First-principles data

- Cu2AlBS4 (I-4): r2SCAN meta-GGA electron–LO-phonon coupling constant αe 0.328, Eb (electron polaron) 19 meV, electron effective mass including polaronic renormalisation 0.50 mₑ, Fröhlich polaron coupling constant for holes 0.539, hole polaron binding energy 31 meV, average longitudinal optical (LO) phonon energy 58 meV
- CaTiF6 (R-3): r2SCAN meta-GGA electron–LO-phonon coupling constant αe 14.4, Fröhlich polaron coupling constant for holes 17.0, average longitudinal optical (LO) phonon energy 61 meV
- Hf3O3N2 (Cm): r2SCAN meta-GGA electron–LO-phonon coupling constant αe 2.45, Eb (electron polaron) 206 meV, Fröhlich polaron coupling constant for holes 2.98, hole polaron binding energy 253 meV, average longitudinal optical (LO) phonon energy 83 meV
- Ca2ZnMoN4 (Pmn21): r2SCAN meta-GGA electron–LO-phonon coupling constant αe 2.32, Eb (electron polaron) 148 meV, Fröhlich polaron coupling constant for holes 2.74, hole polaron binding energy 175 meV, average longitudinal optical (LO) phonon energy 62 meV
- B20 OsSi: r2SCAN meta-GGA electron–LO-phonon coupling constant αe 0.411, Eb (electron polaron) 21 meV, electron effective mass including polaronic renormalisation 1.9 mₑ, Fröhlich polaron coupling constant for holes 0.289, hole polaron binding energy 15 meV, hole-polaron mass m_pol 1.0 mₑ
- Na2GeTeO6 (P-31c): r2SCAN meta-GGA electron–LO-phonon coupling constant αe 1.92, Eb (electron polaron) 135 meV, electron effective mass including polaronic renormalisation 0.68 mₑ, average longitudinal optical (LO) phonon energy 69 meV
- Ba2PtZrO6 (Fm-3m): r2SCAN meta-GGA electron–LO-phonon coupling constant αe 1.69, Eb (electron polaron) 110 meV, Fröhlich polaron coupling constant for holes 3.26, hole polaron binding energy 217 meV
- La4As2O3S6 (Iba2): r2SCAN meta-GGA electron–LO-phonon coupling constant αe 2.09, Eb (electron polaron) 87 meV, electron effective mass including polaronic renormalisation 1.4 mₑ, Fröhlich polaron coupling constant for holes 2.73, hole polaron binding energy 115 meV, hole-polaron mass m_pol 2.9 mₑ